Simulation summary

- Fe2Sr4TlO9 (Fmm2): r2SCAN+U DOS(EF) 0.11 per eV per atom
- Tl2IrPO8 (Cmmm): SCAN+rVV10 formation energy -1.1 eV/atom
- Ga2NiLa (131) surface (Cmmm), NSP calculation: r²SCAN vacuum work function 3.4 eV
- Rh2HfP2 (P-3m1): r²SCAN formation energy -1.1 eV/atom